Computed values

Compound  Symmetry  Method  Remark  Result
Sn3Zr3N8  Imm2  MACE-MPA-0 (machine-learned potential)  -  lowest ω_opt(Γ) (< 0 if imaginary) 29.27 cm^-1
TcMnI2Br4  C2, no. 5  r2SCAN+U  -  calculated bandgap energy 1.18 eV
KCdGeF7  C2  DFT-HSE06  -  calculated minimum direct band gap 6.52 eV
LaAuSb2  P4/nmm  DFT-PBEsol  doubtful: the k-mesh, or the interpolation on it, may be too coarse  N(E) within ~0.2 eV of EF 0.297 states/eV per atom